DFT results

Formula	Symmetry	Case	Method	Remark	Result
AsTe	Fm-3m	(311) surface plane	r2SCAN+rVV10	-	surface energy σ 0.46 J m-2
tetragonal PdHg (101) on top of orthorhombic Ag2SO4 (001)	-	-	r2SCAN+rVV10	this method failed a lab check: work of separation	W_sep 1.06 J m-2
Fe2VCl8	C2/m	-	r2SCAN+U+rVV10	-	E_form -1.17 eV per atom
Tm(OH)2Cl	P21/m	(100) surface plane, terminated by O over H, from the bulk band edges	HSE	4f levels left out	surface electron affinity (EA) 1.76 eV
La3YAl8	P3m1	-	r²SCAN	-	V/N 21.9 Å³ per atom
CeYb(PO4)2	C2	-	r2SCAN+U	-	n(Yb 4f) per atom summed over filled states 13.1; mean energy of the filled ytterbium 4f states measured from the Fermi level -1.79 eV; n(P 3p) per atom summed over filled states 1.0; mean energy of the filled phosphorus 3p states measured from the Fermi level -6.74 eV; n(O 2p) per atom summed over filled states 4.9; mean energy of the filled oxygen 2p states measured from the Fermi level -4.40 eV
ScCo2GeC	Cmcm	-	r²SCAN	-	mean Bader charge on scandium atoms 1.73 e; mean Bader charge on cobalt atoms -0.07 e; mean Bader charge on germanium atoms -0.30 e; mean Bader charge on carbon atoms -1.28 e
monolayer MoSSe (Se side down) on ZrSiTe	-	-	r2SCAN+rVV10	-	unrelaxed work of adhesion 0.293 J m-2; interlayer distance 3.587 Å; WF of the contact 4.911 eV; vacuum level change (sheet-covered minus bare surface) 0.787 eV
NaInSi2O6 clinopyroxene	-	-	r²SCAN	-	Froehlich coupling parameter of the electron polaron 2.11; e⁻ polaron binding energy 146 meV; electron polaron mass 0.66 m₀; Frohlich coupling strength for holes 5.71; mean energy of the longitudinal polar phonons 67 meV
KSn2I6	C2/m	-	r2SCAN+rVV10	-	unscreened Drude plasma energy 2.57 eV; smallest principal Drude plasma energy ħω_p 0.14 eV; lowest-energy plasmon 2.16 eV; onset of interband transitions 1.44 eV; photon-energy span of the clear window above the plasmon 0.00 eV; α_s (opaque sample) 72 %
Cs3Ac3PaS8	R-3m	-	r2SCAN+rVV10	-	saturation magnetisation μ_0M_s 0.022 T
FrCeCdTe3	Cmcm	-	r2SCAN+rVV10	-	electron effective mass m* 19.00 m₀
YMg4Cu	Cmmm	neutral V(Mg) center, Wyckoff position 2a at (0, 0, 0), Mg-rich limit	r²SCAN	-	unrelaxed defect formation energy 1.12 eV; change in net magnetisation 0.0 μB
W3Mo5	Im-3m	-	r²SCAN	-	mean Bader charge on tungsten atoms -0.10 e; mean Bader charge on molybdenum atoms 0.06 e
Ca5Sn2Bi2	Cmce	-	r2SCAN+rVV10	-	principal EFG component V_zz at the Sn site 6.73 ×10²¹ V/m²; Sn-site field-gradient asymmetry parameter 0.95; principal EFG component V_zz at the Bi site 11.3 ×10²¹ V/m²; Bi-site field-gradient asymmetry parameter 0.38; magnitude of C_Q(Bi) 116 MHz; highest-frequency Bi NQR line 19.1 MHz
Y5Pt3	Amm2	NSP calculation	r²SCAN	-	V/N 25.4 Å³ per atom
Rb4AuBrCl2	I4/mmm	-	r2SCAN+rVV10 shifted to the HSE06 gap	-	static index of refraction (electronic only) 1.72; optical permittivity ε_opt 2.97; real part of the complex refractive index at 589 nm 1.78; static electronic birefringence 0.010; birefringence at a wavelength of 589 nm 0.016; Abbe number (ν_d) 18
U3Zr5N8	R-3m	-	r²SCAN	-	density ρ 10.26 g/cm³; energy above the convex hull of competing phases 26 meV/atom; cohesive energy per atom 7.00 eV per atom; Fermi-level density of states 0.54 per eV per atom
BiI2Br	C2/m	-	r2SCAN+rVV10 shifted to the HSE06 gap	-	589 nm refractive index for polarization 47° off the c-axis 2.59; b-axis refractive index at 589 nm 2.66; 589 nm refractive index along an indicatrix axis inclined at 28° to a 2.84
chalcopyrite AgGaSe2	-	-	the study of doping limits (r2SCAN, against HSE06's band edges)	-	n-type doping limit (E_CBM − E_F) 0.27 eV; p-type doping limit above the VBM -0.25 eV
Ba2CuTeO6	P-1	-	r2SCAN+U	-	calculated VBM–CBM gap 1.89 eV
orthorhombic CsPbBr3	-	-	GGA-PBEsol	-	C33 19.8 GPa; C44 5.2 GPa; C66 6.5 GPa
Cs2SnAs2O6	P-3m1	T = 300 K	r²SCAN	-	cutoff frequency for 50% of the phonon heat transport 81 cm^-1; cutoff frequency for 90% of the phonon heat transport 257 cm^-1
ZrRuSn	P-62m	-	r²SCAN	-	C_abs/V of a small sphere in water (400–700 nm) 7.7 μm²/μm³; C_abs/V of a small sphere in water (700–1350 nm) 2.5 μm²/μm³